Within PBE, CsSc₂Au₂ (No. 139) is found to have a calculated E_gap of 0.00 eV.
Within r2SCAN+rVV10, LiAs₃O₄Cl₂ (No. 1) is found to have an energy relative to the most stable decomposition products of 28 meV atom⁻¹.
Rb₂CoO₃ (No. 63) was studied in r2SCAN+rVV10, where its formation energy equals -1.48 eV per atom.
RbPt₂B₂ (No. 139) was studied in r2SCAN, from the optical spectrum, where its intraband plasma frequency equals 4.98 eV.